Computed values

[r2SCAN+SOC] Ba2ZnTeO6 (Fm-3m), electrons: (PF/τ)_max (300 K) = 2.0 ×10¹⁰ W/(m K² s), (PF/τ)_max (600 K) = 5.6 ×10¹⁰ W/(m K² s), (PF/τ)_max (900 K) = 10 ×10¹⁰ W/(m K² s)
[r2SCAN+rVV10] P-31m Ta2N(10-10) on P21212 Pd7Se4(100): work of separation per unit area = 3.60 J m-2, minimum atom–atom distance between film and substrate = 2.46 Å, contact potential difference (CPD) = -0.75 eV